DFT results

r²SCAN run on CaRh6GeAs3 (P-6m2, no. 187) finished: energy above hull = 0.0 meV/atom, cohesive energy = 5.03 eV/atom, states at Fermi level = 0.44 per eV per atom, unenhanced Sommerfeld coefficient = 11.6 mJ/(mol K²), density = 9.32 g/cm³
r²SCAN run on La6AgIn2 (P-62m, no. 189) finished: energy above hull = 42 meV/atom, cohesive energy = 3.83 eV/atom, states at Fermi level = 1.02 per eV per atom, unenhanced Sommerfeld coefficient = 21.60 mJ/(mol K²), density = 6.59 g/cm³
r²SCAN run on Sr2PtCu3Sb4 (P-4m2, no. 115) finished: energy above hull = 99 meV/atom, cohesive energy = 3.67 eV/atom, states at Fermi level = 0.37 per eV per atom, unenhanced Sommerfeld coefficient = 8.6 mJ/(mol K²), density = 7.68 g/cm³, formation energy with spin-orbit coupling = -0.551 eV/atom
r²SCAN run on TiVMnCo (F-43m) finished: energy above hull = 137 meV/atom, cohesive energy = 4.51 eV/atom, states at Fermi level = 0.64 per eV per atom, unenhanced Sommerfeld coefficient = 6.04 mJ/(mol K²), density = 7.13 g/cm³
r²SCAN run on SrCaGe2 (Pmc21) finished: energy above hull = 29 meV/atom, cohesive energy = 3.62 eV/atom, states at Fermi level = 0.32 per eV per atom, unenhanced Sommerfeld coefficient = 2.96 mJ/(mol K²), density = 4.24 g/cm³
r²SCAN run on YMg2GeN (P4/mmm, no. 123) finished: energy above hull = 76 meV/atom, cohesive energy = 4.16 eV/atom, states at Fermi level = 0.03 per eV per atom, unenhanced Sommerfeld coefficient = 0.40 mJ/(mol K²), density = 4.35 g/cm³
r2SCAN+rVV10 run on Ba2GeTeSe5 (Cmc21) finished: energy above hull = 87 meV/atom, cohesive energy = 3.89 eV/atom, states at Fermi level = 0.12 per eV per atom, unenhanced Sommerfeld coefficient = 2.52 mJ/(mol K²), density = 5.35 g/cm³, formation energy with spin-orbit coupling = -1.168 eV/atom
r²SCAN run on KLi2Cu2As2 (R-3m, no. 166) finished: energy above hull = 0.0 meV/atom, cohesive energy = 3.03 eV/atom, states at Fermi level = 0.16 per eV per atom, unenhanced Sommerfeld coefficient = 2.66 mJ/(mol K²), density = 4.15 g/cm³
r²SCAN run on MnFe2SnC (C2/m, no. 12) finished: energy above hull = 90 meV/atom, cohesive energy = 4.63 eV/atom, states at Fermi level = 0.29 per eV per atom, unenhanced Sommerfeld coefficient = 3.45 mJ/(mol K²), density = 7.82 g/cm³, formation energy with spin-orbit coupling = 0.060 eV/atom
r²SCAN run on Hf2Pd2Ag (P4/mbm, no. 127) finished: energy above hull = 76 meV/atom, cohesive energy = 5.25 eV/atom, states at Fermi level = 0.69 per eV per atom, unenhanced Sommerfeld coefficient = 8.10 mJ/(mol K²), density = 12.23 g/cm³, formation energy with spin-orbit coupling = -0.495 eV/atom
r²SCAN run on Ba2Pd5Ge4 (Fmmm, no. 69) finished: energy above hull = 54 meV/atom, cohesive energy = 4.30 eV/atom, states at Fermi level = 0.48 per eV per atom, unenhanced Sommerfeld coefficient = 12.5 mJ/(mol K²), density = 7.74 g/cm³
r²SCAN run on GdCoSi3 (I4mm, no. 107) finished: energy above hull = 0.0 meV/atom, cohesive energy = 5.16 eV/atom, states at Fermi level = 0.30 per eV per atom, unenhanced Sommerfeld coefficient = 3.50 mJ/(mol K²), density = 6.39 g/cm³
r²SCAN run on Ca2Au4InSi3 (P-4m2, no. 115) finished: energy above hull = 43 meV/atom, cohesive energy = 3.92 eV/atom, states at Fermi level = 0.35 per eV per atom, unenhanced Sommerfeld coefficient = 8.1 mJ/(mol K²), density = 8.85 g/cm³, formation energy with spin-orbit coupling = -0.522 eV/atom
r²SCAN run on BaNi2Ge2 (C2/m, no. 12) finished: energy above hull = 0.0 meV/atom, cohesive energy = 4.34 eV/atom, states at Fermi level = 0.37 per eV per atom, unenhanced Sommerfeld coefficient = 4.35 mJ/(mol K²), density = 6.47 g/cm³
r²SCAN run on BaAg5Ga7 (Imm2, no. 44) finished: energy above hull = 90 meV/atom, cohesive energy = 2.90 eV/atom, states at Fermi level = 0.25 per eV per atom, unenhanced Sommerfeld coefficient = 7.7 mJ/(mol K²), density = 7.74 g/cm³
r²SCAN run on CuAl2 (I4/mmm, no. 139) finished: energy above hull = 123 meV/atom, cohesive energy = 3.78 eV/atom, states at Fermi level = 0.34 per eV per atom, unenhanced Sommerfeld coefficient = 2.40 mJ/(mol K²), density = 4.58 g/cm³ [experiment: CuAl2 (θ, I4/mcm): density 4.27 g/cm³]
r²SCAN run on Ca2Pt2ZnSn3 (Cm, no. 8) finished: energy above hull = 12 meV/atom, cohesive energy = 4.12 eV/atom, states at Fermi level = 0.30 per eV per atom, unenhanced Sommerfeld coefficient = 5.60 mJ/(mol K²), density = 8.51 g/cm³, formation energy with spin-orbit coupling = -0.755 eV/atom
r²SCAN run on Sr3Rh2 (Cmmm, no. 65) finished: energy above hull = 32 meV/atom, cohesive energy = 3.44 eV/atom, states at Fermi level = 0.61 per eV per atom, unenhanced Sommerfeld coefficient = 7.20 mJ/(mol K²), density = 4.80 g/cm³
r²SCAN run on SnV2O6 (P-31m) finished: energy above hull = 52 meV/atom, cohesive energy = 5.62 eV/atom, states at Fermi level = 0.05 per eV per atom, unenhanced Sommerfeld coefficient = 1.08 mJ/(mol K²), density = 5.62 g/cm³, formation energy with spin-orbit coupling = -2.327 eV/atom
r²SCAN run on Mg7Ga5Sn (Imm2, no. 44) finished: energy above hull = 144 meV/atom, cohesive energy = 2.31 eV/atom, states at Fermi level = 0.40 per eV per atom, unenhanced Sommerfeld coefficient = 12.2 mJ/(mol K²), density = 3.96 g/cm³, formation energy with spin-orbit coupling = -0.049 eV/atom
r²SCAN run on Sc3Zr3IrTe2 (P-62m, no. 189) finished: energy above hull = 80 meV/atom, cohesive energy = 5.33 eV/atom, states at Fermi level = 0.94 per eV per atom, unenhanced Sommerfeld coefficient = 19.89 mJ/(mol K²), density = 7.35 g/cm³, formation energy with spin-orbit coupling = -0.791 eV/atom
r²SCAN run on PdCuAu14 (P4/mmm, no. 123) finished: energy above hull = 6 meV/atom, cohesive energy = 3.52 eV/atom, states at Fermi level = 0.28 per eV per atom, unenhanced Sommerfeld coefficient = 10.4 mJ/(mol K²), density = 17.83 g/cm³, formation energy with spin-orbit coupling = -0.030 eV/atom
r²SCAN run on CoIr (Cm, no. 8) finished: energy above hull = 28 meV/atom, cohesive energy = 5.90 eV/atom, states at Fermi level = 0.89 per eV per atom, unenhanced Sommerfeld coefficient = 4.18 mJ/(mol K²), density = 16.35 g/cm³, formation energy with spin-orbit coupling = 0.021 eV/atom
r²SCAN run on TiAuIn (P63/mmc, no. 194) finished: energy above hull = 83 meV/atom, cohesive energy = 3.81 eV/atom, states at Fermi level = 0.43 per eV per atom, unenhanced Sommerfeld coefficient = 3.06 mJ/(mol K²), density = 10.76 g/cm³, formation energy with spin-orbit coupling = -0.330 eV/atom